Calculated properties

formula & space group & method & result \\
\hline
ZrV14W & Cmmm & r2SCAN & convex hull distance ΔE$_{hull}$ 61 meV/atom; cohesion energy 4.90 eV atom⁻¹; DOS at E$_{F}$ 1.15 per eV per atom; Sommerfeld constant without mass enhancement 43.2 mJ/(mol K²); crystallographic density D$_{x}$ 7.16 g cm⁻³; formation energy per atom including spin-orbit coupling 0.043 eV atom⁻¹ \\
Cu$_{2}$Pt$_{9}$Rh & P4/mmm, #123 & r2SCAN & convex hull distance ΔE$_{hull}$ 4 meV/atom; cohesion energy 5.46 eV atom⁻¹; DOS at E$_{F}$ 0.91 per eV per atom; Sommerfeld constant without mass enhancement 25.8 mJ/(mol K²); crystallographic density D$_{x}$ 18.81 g cm⁻³; formation energy per atom including spin-orbit coupling -0.088 eV atom⁻¹ \\
Al$_{16}$Pd$_{7}$Sc$_{6}$ & Fm$\bar{3}$m, #225 & r2SCAN & convex hull distance ΔE$_{hull}$ 6 meV/atom; cohesion energy 4.57 eV atom⁻¹; DOS at E$_{F}$ 0.49 per eV per atom; Sommerfeld constant without mass enhancement 33.3 mJ/(mol K²); crystallographic density D$_{x}$ 5.03 g cm⁻³ \\
Y4Te7 & P-42m & r²SCAN+rVV10 & convex hull distance ΔE$_{hull}$ 38 meV/atom; cohesion energy 4.67 eV atom⁻¹; DOS at E$_{F}$ 0.13 per eV per atom; Sommerfeld constant without mass enhancement 3.5 mJ/(mol K²); crystallographic density D$_{x}$ 6.29 g cm⁻³; formation energy per atom including spin-orbit coupling -1.492 eV atom⁻¹ \\
Pt$_{5}$Rh$_{4}$Ru & P4/mmm, #123 & r2SCAN & convex hull distance ΔE$_{hull}$ 26 meV/atom; cohesion energy 5.65 eV atom⁻¹; DOS at E$_{F}$ 1.50 per eV per atom; Sommerfeld constant without mass enhancement 35.4 mJ/(mol K²); crystallographic density D$_{x}$ 17.06 g cm⁻³; cohesive energy with SOC 5.29 eV atom⁻¹ \\
Al$_{3}$Au$_{5}$La$_{2}$ & Ibam, #72 & r2SCAN & convex hull distance ΔE$_{hull}$ 43 meV/atom; cohesion energy 4.34 eV atom⁻¹; DOS at E$_{F}$ 0.55 per eV per atom; Sommerfeld constant without mass enhancement 12.9 mJ/(mol K²); crystallographic density D$_{x}$ 10.53 g cm⁻³; formation energy per atom including spin-orbit coupling -0.797 eV atom⁻¹ \\
F$_{2}$HgIn$_{2}$ & I4/mmm, #139 & r2SCAN & convex hull distance ΔE$_{hull}$ 36 meV/atom; cohesion energy 2.88 eV atom⁻¹; DOS at E$_{F}$ 0.08 per eV per atom; Sommerfeld constant without mass enhancement 0.90 mJ/(mol K²); crystallographic density D$_{x}$ 7.30 g cm⁻³; formation energy per atom including spin-orbit coupling -1.460 eV atom⁻¹ \\
Zr3RhAl3Ge2 & P-62m & r2SCAN & convex hull distance ΔE$_{hull}$ 82 meV/atom; cohesion energy 5.36 eV atom⁻¹; DOS at E$_{F}$ 0.58 per eV per atom; Sommerfeld constant without mass enhancement 12.33 mJ/(mol K²); crystallographic density D$_{x}$ 6.44 g cm⁻³ \\
AgHfTi & P4/nmm, #129 & r2SCAN & convex hull distance ΔE$_{hull}$ 30 meV/atom; cohesion energy 4.68 eV atom⁻¹; DOS at E$_{F}$ 0.52 per eV per atom; Sommerfeld constant without mass enhancement 3.69 mJ/(mol K²); crystallographic density D$_{x}$ 9.90 g cm⁻³; formation energy per atom including spin-orbit coupling -0.048 eV atom⁻¹ \\
Al$_{7}$Ca$_{3}$Pd$_{4}$ & C2/m, #12 & r2SCAN & convex hull distance ΔE$_{hull}$ 52 meV/atom; cohesion energy 4.11 eV atom⁻¹; DOS at E$_{F}$ 0.34 per eV per atom; Sommerfeld constant without mass enhancement 11.3 mJ/(mol K²); crystallographic density D$_{x}$ 4.67 g cm⁻³ \\
CoFe$_{4}$Rh & C2/m, #12 & r2SCAN & convex hull distance ΔE$_{hull}$ 18 meV/atom; cohesion energy 4.97 eV atom⁻¹; DOS at E$_{F}$ 0.45 per eV per atom; Sommerfeld constant without mass enhancement 6.42 mJ/(mol K²); crystallographic density D$_{x}$ 8.72 g cm⁻³ \\
Pd$_{8}$Pt$_{2}$Rh & C2/m, #12 & r2SCAN & convex hull distance ΔE$_{hull}$ 26 meV/atom; cohesion energy 4.50 eV atom⁻¹; DOS at E$_{F}$ 1.15 per eV per atom; Sommerfeld constant without mass enhancement 29.7 mJ/(mol K²); crystallographic density D$_{x}$ 13.58 g cm⁻³; formation energy per atom including spin-orbit coupling 0.005 eV atom⁻¹ \\
orthorhombic EuNpN$_{3}$ & #74 & r2SCAN & convex hull distance ΔE$_{hull}$ 67 meV/atom; cohesion energy 5.42 eV atom⁻¹; DOS at E$_{F}$ 1.16 per eV per atom; Sommerfeld constant without mass enhancement 13.65 mJ/(mol K²); crystallographic density D$_{x}$ 10.03 g cm⁻³; formation energy per atom including spin-orbit coupling -1.311 eV atom⁻¹ \\
La$_{5}$OP$_{4}$ & I4, #79 & r²SCAN+rVV10 & convex hull distance ΔE$_{hull}$ 50 meV/atom; cohesion energy 5.85 eV atom⁻¹; DOS at E$_{F}$ 0.23 per eV per atom; Sommerfeld constant without mass enhancement 5.5 mJ/(mol K²); crystallographic density D$_{x}$ 5.37 g cm⁻³ \\
CaGaMgSr & F$\bar{4}$3m, #216 & r2SCAN & convex hull distance ΔE$_{hull}$ 88 meV/atom; cohesion energy 2.34 eV atom⁻¹; DOS at E$_{F}$ 0.57 per eV per atom; Sommerfeld constant without mass enhancement 5.40 mJ/(mol K²); crystallographic density D$_{x}$ 3.12 g cm⁻³ \\
AgAl$_{2}$Ga$_{2}$Mg$_{2}$ & C2/m, #12 & r2SCAN & convex hull distance ΔE$_{hull}$ 118 meV/atom; cohesion energy 2.75 eV atom⁻¹; DOS at E$_{F}$ 0.30 per eV per atom; Sommerfeld constant without mass enhancement 4.97 mJ/(mol K²); crystallographic density D$_{x}$ 4.32 g cm⁻³ \\